Task: estimate the r2SCAN result for Fe3PtAl4 (space group P4/mmm).
Answer: V/N 12.8 Å3/atom

Q: What does r2SCAN+rVV10 shifted to the HSE06 gap give for Rb2SnAsH (space group P21/m)?
A: The index of refraction at 589 nm for light polarized 43° from the c-axis is 2.37, the refractive index at 589 nm in a direction 31° from the a axis is 2.74 and the index of refraction along b at a wavelength of 589 nm is 3.44.

Task: estimate the r2SCAN result for Sc4SnGe2 (space group I-42d).
Answer: average Sc Bader charge 1.49 e, average Sn Bader charge -1.91 e and average Ge Bader charge -2.03 e

Task: estimate the r2SCAN+U+rVV10 result for CuPO₃F·2H₂O (space group P2₁/c).
Answer: antiferromagnetic transition temperature 7.3 K, mean-field ordering temperature 17 K, Curie–Weiss θ -12 K, bandwidth of the spin-wave dispersion 10 meV and highest magnon speed 4.0 km s⁻¹

Q: What does r2SCAN give for intermetallic Hf₅Nb (space group P6̄2m)?
A: The principal EFG component V_zz at the Nb site is 2.85 ×10²¹ V/m², the asymmetry parameter η of the Nb EFG tensor is 0.00, the magnitude of the Nb quadrupole coupling constant is 22.1 MHz and the position of the highest-frequency peak in the niobium NQR spectrum is 3.68 MHz.

Task: estimate the r2SCAN result for the (110) surface of calcium yttrium iridium germanide Ca₂YIr₄Ge₄ (space group I4̄2m) (remark: perhaps lowered by a distortion).
Answer: γ_surf 1.43 J/m^2

Q: What does r2SCAN+U give for the lutetium chromium oxide LuCrO₄ (space group I4₁22)?
A: The net magnetization is 0.17 μ_B/atom.

Q: What does r2SCAN give for intermetallic Rh₂In₅ (space group C2/m)?
A: The colour parameter L* is 78, the CIELAB a* (+ red, − green) is 2, the colour coordinate b* is 3 and the C* value in CIELAB color space is 4.